DFT results

crystal	space group	system	method	Sommerfeld coefficient γ [mJ/(mol K²)]
tetragonal ZnNb2	I4/mcm, No. 140	-	PBEsol+DMFT	6.411
rhombohedral InNi2Y	R-3m, No. 166	-	PBEsol+DMFT	7.104
NbCoSe2	P-4m2	+3.6% biaxial strain in the (001) plane	PBEsol+DMFT	14.448
monoclinic V3TiZr2N8	Cm, No. 8	-	PBEsol+DMFT	10.01
Ba2CuO3	Immm	-	PBEsol+DMFT	1.974
cubic GaPtTi6	Pm-3, No. 200	-	PBEsol+DMFT	31.712
TaCo2Te3	P21/m	-	PBEsol+DMFT	32.124
rhombohedral Zn3FeHf2	R-3m, No. 166	-	PBEsol+DMFT	18.510